Simulation summary

Compound  Symmetry  Theory  V/N [Å3/atom]
rhombohedral Sr$_6$Co$_3$RuO$_{12}$  R32  r2SCAN+U  13